Computed values

Zr4SnSiGe2 in Cm; r2SCAN meta-GGA; cell volume V 625.5 Å³; number of atoms in the cell 32
CrTeO4F in C2/c; PBE+U; cell volume V (Z = 4) 410.5 Å³
Rb2CrCl4 in I4/mmm; DFT (PBEsol); cell volume V (Z = 2) 386.8 Å³
hexagonal Ti6AlSiC4 in P-6m2; DFT (PBE); cell volume V 149.1 Å³; number of atoms in the cell 12
cubic Hg2Sn17 in Fd-3m; r2SCAN+rVV10; cell volume V 5414 Å³; number of formula units Z 8
tetragonal Zr2PdSb3 in P-4m2; MACE-MPA-0 (machine-learned potential); cell volume V 132.8 Å³; number of atoms in the cell 6
tetragonal NaY4GaS4 in I4/m; DFT (PBEsol); cell volume V 432.4 Å³; number of atoms in the cell 20
tetragonal KLi2NiO2 in I4/mmm; DFT (PBEsol); cell volume V (12 atoms) 151.2 Å³
hexagonal ordered Mg0.75Cd0.25Te in P6_3/mmc; r2SCAN+rVV10; cell volume V (16 atoms) 425.0 Å³
orthorhombic Rb3AuSn4 in Pmmn; r2SCAN+rVV10; cell volume V 613.4 Å³; number of formula units Z 2
orthorhombic LuSe2S in Cmcm; r2SCAN meta-GGA; cell volume V (Z = 4) 347.5 Å³; volume per atom 21.72 Å³
cubic barium lead oxide in Pm-3m; r2SCAN+rVV10; cell volume V 78.15 Å³; number of atoms in the cell 5; volume per atom 15.63 Å³
Y3SbO6 in R3; HSEsol; cell volume V (hexagonal axes) 896.4 Å³; number of formula units Z 6
MoSi3C4 in P3m1; r2SCAN meta-GGA; cell volume V (8 atoms) 87.75 Å³
tetragonal ZrCuSi2 in P4/nmm; DFT (PBEsol); cell volume V 121.1 Å³; number of atoms in the cell 8
tetragonal LaAg2 in I4/mmm; PET-OMAD-S (machine-learned potential); cell volume V 138.1 Å³; number of formula units Z 2
orthorhombic Co5Ni3Ge4 in Pmm2; SevenNet-l3i5 (machine-learned potential) (remark: doubtful: it relaxed to a cell whose proportions differ from the given one's by over 8%); cell volume V (Z = 1) 141.2 Å³
chalcopyrite magnesium silicon arsenide; DFT-LDA; cell volume V 366.7 Å³; number of formula units Z 4; volume per atom 22.92 Å³
hexagonal Sc3Ti2Si3 in P6_3/mcm; DFT (PBE); cell volume V (16 atoms) 283.2 Å³; volume per atom 17.70 Å³
monoclinic Ca3Rh2Ge4 in C2/m; r2SCAN meta-GGA; cell volume V (18 atoms) 371.5 Å³
orthorhombic Pd9Au2Hg2SnSb2 in Cmmm; r2SCAN meta-GGA; cell volume V (Z = 2) 571.8 Å³
ScIn2AlO6 in R3; DFT (PBE); cell volume V (hexagonal axes) 350.5 Å³; number of atoms in the cell 30
orthorhombic Mg2GaPN4 in Pmn2_1; r2SCAN meta-GGA; cell volume V (Z = 2) 175.5 Å³; volume per atom 10.97 Å³
RbScO2 in P63/mmc; r2SCAN meta-GGA; cell volume V 117.0 Å³; number of atoms in the cell 8
tetragonal yttrium orthotantalate in P-4m2; DFT (PBE); cell volume V (Z = 1) 69.72 Å³
triclinic Ag7Cu2 in P-1; MEAM (force field); cell volume V 141.2 Å³; number of atoms in the cell 9
orthorhombic WMoGeSi3 in Cmcm; r2SCAN meta-GGA; cell volume V (24 atoms) 331.1 Å³
tetragonal Fe2CuPt in P4/mmm; MACE-MPA-0 (machine-learned potential); cell volume V 52.25 Å³; number of atoms in the cell 4
orthorhombic Ag3In5 in Pmmm; r2SCAN+SOC; cell volume V (8 atoms) 174.9 Å³
PtTi4O10 in I41/a; r2SCAN meta-GGA; cell volume V 694.8 Å³; number of atoms in the cell 60
orthorhombic plumbous oxide; r2SCAN+rVV10; cell volume V 153.7 Å³; number of atoms in the cell 8
trigonal Sc2AlF9 in P-3m1; r2SCAN meta-GGA; cell volume V 175.8 Å³; number of formula units Z 1; volume per atom 14.65 Å³